Simulation summary

Q: What does DFT-r2SCAN give for Ba8Hf3Sb4O24 (space group Pm-3m)?
A: The cell volume V is 566.3 Å³ and the number of atoms in the cell is 39.

Q: What does DFT-r2SCAN give for HfSnSe4 (space group Imma)?
A: The cell volume V (24 atoms) is 642.7 Å³ and the volume per atom is 26.78 Å³.

Q: What does DFT-HSE06 give for orthorhombic MnInCd (space group Pmmm)?
A: The cell volume V (Z = 2) is 142.8 Å³.

Task: estimate the AM05 result for monoclinic ZrTaN2 (space group C2/m).
Answer: cell volume V (16 atoms) 177.0 Å³ and volume per atom 11.06 Å³

Task: estimate the DFT-PBEsol result for trigonal GeSi6C (space group P3m1).
Answer: cell volume V (Z = 1) 142.5 Å³

Q: What does DFT-r2SCAN give for hexagonal Mo5N9 (space group P-6m2)?
A: The cell volume V (14 atoms) is 133.4 Å³.

Task: estimate the DFT-r2SCAN result for AgCu2SbSe4 (space group I-42m).
Answer: cell volume V 386.6 Å³, number of atoms in the cell 16 and volume per atom 24.16 Å³

Q: What does DFT-PBEsol give for hexagonal La2Ni3Si (space group P-6m2)?
A: The cell volume V is 114.5 Å³ and the number of formula units Z is 1.

Task: estimate the DFT-PBE result for hexagonal GaP (space group P63/mmc).
Answer: cell volume V (Z = 2) 69.38 Å³

Task: estimate the PET-MAD-S 1.6 (machine-learned potential) result for Ge4Si3C (space group Cm).
Answer: cell volume V (Z = 2) 298.6 Å³

Task: estimate the SCAN result for hexagonal Mg7Sn (space group P-6m2).
Answer: cell volume V 179.5 Å³ and number of atoms in the cell 8

Task: estimate the DFT-r2SCAN result for tetragonal LaCuOSe (space group P4/nmm).
Answer: cell volume V 145.0 Å³, number of formula units Z 2 and volume per atom 18.12 Å³

Task: estimate the DFT-r2SCAN result for rhombohedral Lu2Zn17 (space group R-3m).
Answer: cell volume V (hexagonal axes, 57 atoms) 863.6 Å³

Q: What does DFT-PBEsol give for trigonal ordered In0.5Al0.5N (space group P3m1)?
A: The cell volume V (12 atoms) is 154.8 Å³.

Q: What does PET-MAD-S 1.6 (machine-learned potential) give for monoclinic Cu2ZnSiS3Se (space group Cm)?
A: The cell volume V (Z = 2) is 298.7 Å³.

Q: What does DFT-PBEsol give for monoclinic Ca2TiPtO6 (space group C2/m)?
A: The cell volume V is 221.9 Å³, the number of formula units Z is 2 and the volume per atom is 11.09 Å³.